| Crystal | Space group | System | Method | Remark | Result |
|---|---|---|---|---|---|
| ScCu3O6 | Cmmm | - | r²SCAN and HSE06 | - | highest longitudinal-optic (LO) polar mode frequency 701 cm^-1 |
| AuAsS4 | P-1 | - | HSE | - | calculated direct band gap 2.20 eV; calculated SOC-corrected band gap 1.96 eV; calculated lowest direct energy gap with spin–orbit effects 2.22 eV |
| PaNiKO4 | Imma | - | r²SCAN+U | - | energy above the convex hull 235 meV atom⁻¹; crystallographic density D_x 6.15 g/cm3; DFT+SOC formation energy -2.601 eV/atom |
| orthorhombic Ni2Ge(100)/cubic SrO(100) | - | - | r²SCAN+rVV10 | this method failed a lab check: work of separation | ideal work of separation (W_sep) 1.46 J/m² |
| LuK3F6 | C2/m | - | r²SCAN+SOC | - | valence-band spin splitting Δ_v 0.00 meV; valence-band spin-splitting constant 0.00 eV Å; conduction-electron spin splitting 0.00 meV; conduction-band spin-splitting coefficient α 0.00 eV Å |
| tetragonal AgAlSe2(110)/trigonal ZrSe2(0001) | - | - | r²SCAN+rVV10 | - | ideal work of separation (W_sep) 0.21 J/m²; d_min (film–substrate) 3.42 Å; potential step due to the interface dipole -0.07 eV |
| Al3Ni12Fe | P4/mmm | - | r²SCAN | - | plasma frequency ω_p 3.81 eV; root mean square (RMS) electron velocity on the Fermi surface 3.53 ×10⁵ m/s; interconnect figure of merit ρλ 14.3 ×10⁻¹⁶ Ω m²; ω_p,min 3.12 eV; max. plasma freq. 4.11 eV; resistivity–mean free path product along the best axis 12.3 ×10⁻¹⁶ Ω m² |
| SiP2O7 | P63/m | - | HSE | - | electronic contribution to the dielectric constant 2.47; refractive index 1.57; double refraction 0.003; below-gap reflectance 0.049; electronic polarizability 9.10 Å³ per formula unit |
| LaSe2F | C2/m | - | r²SCAN | - | effective hole mass parallel to b 0.42 m_e; hole eff. mass (13° from ab-plane normal) 0.69 m_e; hole effective mass at 13 degrees from the crystallographic a direction 5.7 m_e |
| Bi4Ni2Pd2TiHf2 | Pm | at 8 GPa | PET-OMat-S (machine-learned potential) | - | volume 20 Å^3/atom |
| SrNiSb | C2/m | - | r²SCAN+rVV10 | metallic, and in good metals electrons carry most of the heat | ratio of bulk modulus to shear modulus 2.31; longitudinal sound velocity v_L 3.68 km s⁻¹; transverse sound velocity 1.93 km s⁻¹; mean sound velocity v_m 2.16 km s⁻¹; Debye temperature T_D 219 K; κ_ph,min 0.49 W/(m·K) |
| BiLa6O12 | R-3 | - | r²SCAN | - | V_zz(La) -10.5 ×10²¹ V/m²; La quadrupolar asymmetry parameter η_Q 0.88; abs(C_Q) for La 52.3 MHz; frequency of the uppermost La NQR line 10.3 MHz; V_zz(Bi) 16.6 ×10²¹ V/m²; Bi quadrupolar asymmetry parameter η_Q 0.00 |
| SnTcO4 | I41md | (321) surface | r²SCAN | may be polar | surface energy σ 1.6 J/m² |
| BiMgCa2As | Cmc21 | - | LDA | - | volume 26 Å^3/atom |
| Zn3Ta4Y2N3 | C2/c | - | r²SCAN | - | formation enthalpy -0.9 eV/atom |
| LaCoSi | P21/c | - | r²SCAN | - | elastic stiffness C46 -25.5 GPa |